First-principles data

- SnV2O5 (space group Pmmn): r2SCAN+rVV10 unit cell volume 197.9 Å³, number of formula units Z 2, volume per atom 12.37 Å³
- BaHfN2 (space group P4/nmm): MS2 unit cell volume 142.7 Å³, number of atoms in the cell 8
- NaCl-type BaSe: DFT (PBEsol) unit cell volume 280.8 Å³, number of formula units Z 4
- La4AgO7 (space group C2/m): r2SCAN meta-GGA unit cell volume 377.7 Å³, number of formula units Z 2
- MnIn2F6 (space group Imma): r2SCANh unit cell volume 668.5 Å³, number of atoms in the cell 36
- BaCuFeF6 (space group P212121): r2SCAN+U unit cell volume (Z = 4) 513.0 Å³
- MoSi7Se8S8 (space group P1): r2SCAN+rVV10 unit cell volume (24 atoms) 609.8 Å³
- ZrSeTe (space group C2/m): rVV10 unit cell volume 348.9 Å³, number of atoms in the cell 12